[r²SCAN+rVV10] Cs3Sr2UTe6 [C2/m]: isochoric heat capacity (50 K) = 190 J/(mol K), isochoric heat capacity (100 K) = 263 J/(mol K), isochoric heat capacity (200 K) = 289 J/(mol K), isochoric heat capacity (298 K) = 295 J/(mol K), isochoric heat capacity (600 K) = 298 J/(mol K), isochoric heat capacity (1000 K) = 299 J/(mol K)
[r²SCAN+U] hexagonal BFN (Ba2FeNbO6) [No. 194]: isochoric heat capacity (50 K) = 41 J/(mol K), isochoric heat capacity (100 K) = 100 J/(mol K), isochoric heat capacity (200 K) = 172 J/(mol K), isochoric heat capacity (298 K) = 205 J/(mol K), isochoric heat capacity (600 K) = 236 J/(mol K), isochoric heat capacity (1000 K) = 244 J/(mol K)
[r²SCAN+rVV10] tetragonal RbLaSe4 [No. 125]: isochoric heat capacity (50 K) = 72.6 J/(mol K), isochoric heat capacity (100 K) = 116.4 J/(mol K), isochoric heat capacity (200 K) = 139.2 J/(mol K), isochoric heat capacity (298 K) = 144.6 J/(mol K), isochoric heat capacity (600 K) = 148.2 J/(mol K), isochoric heat capacity (1000 K) = 149.4 J/(mol K)
[r²SCAN+U] trigonal HfTaMoO6 [No. 163]: isochoric heat capacity (50 K) = 24.3 J/(mol K), isochoric heat capacity (100 K) = 64.8 J/(mol K), isochoric heat capacity (200 K) = 132.3 J/(mol K), isochoric heat capacity (298 K) = 169.2 J/(mol K), isochoric heat capacity (600 K) = 207.9 J/(mol K), isochoric heat capacity (1000 K) = 217.8 J/(mol K)